Simulation summary

At the revTPSS level, Cd4S2SeTe [P3m1] shows a cell volume of 230.6 Å³, a number of atoms in the cell of 8 and a volume per atom of 28.82 Å³.

According to r2SCAN, Pd2GaBi [Pmmn] has a cell volume of 154.2 Å³, a number of formula units Z of 2 and a volume per atom of 19.28 Å³.

According to r2SCAN, AlCo2Si2 [P3m1] has a cell volume of 60.15 Å³, a number of formula units Z of 1 and a volume per atom of 12.03 Å³.

According to PBEsol, MnCo2Ge [Fm-3m] has a cell volume of 180.7 Å³ and a number of atoms in the cell of 16.

According to HSE06, Ba3Ge2O6Sr [P-3m1] has a cell volume of 223.4 Å³, a number of atoms in the cell of 12 and a volume per atom of 18.61 Å³.

At the PET-OMAD-S (machine-learned potential) level, W2Ru2CN [Imm2] shows a cell volume (Z = 2) of 141.8 Å³ and a volume per atom of 11.82 Å³.

At the SCAN level, AsPd5Tl [P4/mmm] shows a cell volume of 113.8 Å³ and a number of atoms in the cell of 7.

At the PET-MAD-S 1.6 (machine-learned potential) level, Al5As2PSb2 [Cm] shows a cell volume of 497.2 Å³ and a number of formula units Z of 2.

At the PET-OMat-S (machine-learned potential) level, Co2Fe [I4/mmm] shows a cell volume of 67.16 Å³ and a number of atoms in the cell of 6.

At the r2SCAN+rVV10 level, CoRu2Ta [Pmm2] shows a cell volume of 108.1 Å³ and a number of atoms in the cell of 8.

At the r2SCAN level, BeTa [Cmcm] shows a cell volume of 104.3 Å³, a number of formula units Z of 4 and a volume per atom of 13.04 Å³.

According to PBEsol, L12 Ni3V has a cell volume of 43.41 Å³ and a number of formula units Z of 1.